DFT results

monoclinic Ni5Mn4Al6Ge3O24 in Cm by r2SCAN -> cell volume (Z = 2) 841.7 Å³, volume per atom 10.02 Å³
tetragonal ordered Mo0.5W0.5Se3 in P4/n by PBEsol (remark: doubtful: it relaxed to a cell whose proportions differ from the given one's by over 8%) -> volume of the unit cell 449.1 Å³, number of atoms in the cell 16, volume per atom 28.07 Å³
orthorhombic Ge3Si in Pmn21 by Tersoff (force field) -> cell volume 175.5 Å³, number of formula units Z 2, volume per atom 21.94 Å³
L21 Co2MnGa by PET-OMat-S (machine-learned potential) -> volume of the conventional unit cell (16 atoms) 184.3 Å³